Simulation summary

Cs3SbO4 (Imm2) by HLE16 -> conduction-band effective mass 0.87 m_0
orthorhombic CaPt5B2 (#71) by r²SCAN -> average Bader volume of Ca 12.0 Å³, average Bader volume of Pt 18.2 Å³, average Bader volume of B 6.9 Å³
Ti3TeI4Br3 (P3m1) by r²SCAN+U+rVV10 -> ab-plane effective electron mass 6.3 m_0, me* along c 28 m_0
triclinic FrVS3 (#2) by r²SCAN+rVV10 -> net spin moment 0.0 μ_B/atom
tetragonal NdNi2Sb2 (#139), (105) face, no spin by r²SCAN -> surface formation energy 0.6 J m⁻²
orthorhombic Ir4Au2B3 (#38) by r²SCAN -> iridium 5d density of states at the Fermi energy per eV per iridium atom 0.45, gold 5d density of states at the Fermi energy per eV per gold atom 0.11, boron 2p density of states at the Fermi energy per eV per boron atom 0.11
orthorhombic Rb2Si3B2O10 (#43) by r²SCAN -> me* (DOS) 0.49 m_0, Nc at 300 K 8.6e+18 cm^-3, E_CB2 − E_CB1 1.56 eV, mh* 11 m_0, hole density-of-states effective mass 6.9 m_0, VB effective density of states at 300 K 4.5e+20 cm^-3
monoclinic Ag2CdSiTe2Se2 (#5), excess electron self-trapped as a small polaron by r²SCAN+rVV10 (remark: no self-trapped carrier was found) -> energy gain upon self-trapping 0.00 eV
monoclinic Sc8HfZr2 (#12) by r²SCAN -> d ln M/d ln V 5.27, bulk modulus under hydrostatic loading 59.5 GPa
orthorhombic Ca6Au5P (#71) by r²SCAN -> zz component of the P electric-field-gradient tensor in its principal axis system -0.43 ×10²¹ V/m², ηQ(P) 0.52
trigonal In2Ga2Sb3As (#156), -1.5% biaxial strain in the (0001) plane by r²SCAN -> calculated Eg 0.0 eV
tetragonal Ta3Co2Au2 (#139) by r²SCAN -> electronic DOS g(EF) 0.529 per eV per atom